Simulation summary

Compound  Space group  Case  Method  Remark  Result
ZrSnPtS₆  No. 156  -  rVV10  -  hole mass (harmonic mean over directions) 1.342 m_e; shear modulus (Hill average) 25.65 GPa; Young's modulus (Hill average) 64.14 GPa; elastic constant C11 142.7 GPa; elastic constant C12 37.24 GPa
Pnma PtSi(100) on F-43m GaP(110)  -  -  r2SCAN+rVV10  -  shortest distance across 2.21 Å; interface dipole 0.31 eV
Sr3Mg2Ag4  C2/m  -  r²SCAN  -  shear modulus 15.3 GPa; Young's modulus 40.4 GPa; Poisson ratio 0.32; density 4.89 g/cm³; hydrostatic bulk modulus 36.5 GPa; universal anisotropy index 0.21
CsPbGaSe3  Cmcm  -  r2SCAN+rVV10  -  volume 32.5 Å³ per atom
tetragonal Ag₄SiO₄(111)/sillenite-type Bi₁₂GeO₂₀(110) interface  -  -  r2SCAN+rVV10  -  work of separation 0.87 J/m²; shortest distance across 2.19 Å; interface dipole 1.09 eV
Hg3Te2S  Cmc21  -  r2SCAN+rVV10  -  states at Fermi level with spin-orbit coupling 0.00 per eV per atom
Mn(SO4)2  C2/m  -  r2SCAN+U+rVV10  -  net moment 0.00 μB per atom
MnPd₂O₆  No. 58  -  r²SCAN  -  energy above hull 22 meV/atom; cohesive energy 4.11 eV/atom; density 6.71 g/cm³
Cr₃Pd  No. 223  -  HISS  -  calculated band gap 0.00 eV
RbAt₂F  No. 123  -  r2SCAN+rVV10  -  volume 36.6 Å³ per atom
Ge₃As₂P  No. 12  conduction electrons  HSE06 with spin–orbit coupling  -  highest power factor over relaxation time (300 K) 17 ×10¹⁰ W/(m K² s); highest power factor over relaxation time (600 K) 54 ×10¹⁰ W/(m K² s); highest power factor over relaxation time (900 K) 98 ×10¹⁰ W/(m K² s)
FeCuSb  No. 129  -  r²SCAN  -  field gradient Vzz (Fe) 0.50 ×10²¹ V/m²; field gradient's asymmetry (Fe) 0.00; field gradient Vzz (Cu) -1.35 ×10²¹ V/m²; field gradient's asymmetry (Cu) 0.00; quadrupole coupling size (Cu) 7.17 MHz; highest NQR line (Cu) 3.58 MHz
Ca₇In₁₀  No. 166  -  r²SCAN  -  electrons per atom (filled shells, In 5s) 1.3; band centre from the Fermi level (filled shells, In 5s) -5.52 eV; electrons per atom (filled shells, In 5p) 2.6; band centre from the Fermi level (filled shells, In 5p) -2.55 eV
PdSn6Bi2  P-62m  119Sn Mössbauer spectrum  r2SCAN+rVV10  -  mean isomer shift against CaSnO3 or SnO2 2.79 mm/s
Cs₂CuNbS₄  No. 70  -  HSE06  -  calculated least direct gap 3.05 eV; calculated band gap with spin-orbit coupling 2.66 eV
melt-quenched amorphous hafnium-silicon-oxygen (16.7 at.% Hf, 16.7 at.% Si and 66.7 at.% O)  -  Pt in an interstitial position, mean over sites  HSE06  this method failed its lab check; a learned potential made the glass  transition level above valence band (+3/+2) 0.31 eV; transition level below conduction band (+3/+2) 5.63 eV; transition level above valence band (+2/+1) 2.44 eV; transition level below conduction band (+2/+1) 3.50 eV; transition level above valence band (+1/0) 2.48 eV; transition level below conduction band (+1/0) 3.46 eV
MgMnTeO₆  No. 149  at 600 K  r2SCAN+U  -  frequency below which heat is carried (50%) 102 cm-1; frequency below which heat is carried (90%) 228 cm-1
Cs2SrTiCl6  Fm-3m  -  HSE06  -  calculated band gap 2.67 eV
ternary skutterudite Ge3Ir2S3  R-3  -  r²SCAN  -  elastic constant (C15) 0.0 GPa
MnGeN₂  No. 33  -  r²SCAN  -  distance to the next valence band of its spin 0.10 eV
Sr2AuRhO6  C2/m  -  r²SCAN  -  calculated band gap 0.28 eV
V₁₂MoGe₃  No. 47  -  r²SCAN  -  shear modulus 83.8 GPa; Young's modulus 220 GPa; Poisson ratio 0.32; density 7.15 g/cm³; hydrostatic bulk modulus 199 GPa; universal anisotropy index 0.04
CuCo₂Cl₆  No. 15  -  r2SCAN+U+rVV10  -  calculated least direct gap 1.02 eV
SiSeS  C2/m  -  r2SCAN+rVV10  -  mean electron mass 0.87 electron masses